First-principles data

[r2SCAN+rVV10] TlNdTe2 (R-3m), (10-14) surface plane, Te-terminated, with TlNd beneath: Δz of surface Te (positive away from the slab center) = 0.01 Å
[r2SCAN] orthorhombic ZnSb (Pbca), (010) surface, ending in Zn over Sb: Δz of surface Zn (positive away from the slab center) = -0.79 Å
[r2SCAN+rVV10] SbAsSe3 (P21/m), (012) surface plane, Se-terminated, with Se and Sb beneath: Δz of surface Se (positive away from the slab center) = 0.62 Å
[r2SCAN] Sc3S4 (C2/m), (201) surface plane, S-terminated, with Sc beneath: Δz of surface S (positive away from the slab center) = -0.01 Å
[r2SCAN+rVV10] ordered Hg0.25Zn0.75Se (Pmn21), (110) surface plane, HgSe-terminated, with ZnSe beneath: Δz of surface Se (positive away from the slab center) = 0.08 Å, Δz of surface Hg (positive away from the slab center) = -0.51 Å
[r2SCAN] CaRh2P2 (I4/mmm), (001) surface plane, terminated by a half-occupied layer of Ca, with P beneath: Δz of surface Ca (positive away from the slab center) = -0.11 Å
[r2SCAN] Y3MgZn4 (R-3m), (0001) surface plane, terminated by a half-occupied layer of Mg, with Zn beneath: Δz of surface Mg (positive away from the slab center) = -0.32 Å
[r2SCAN] MgTe2O5 (Pbcn), (001) surface plane, Te-terminated, with O beneath: Δz of surface Te (positive away from the slab center) = -0.10 Å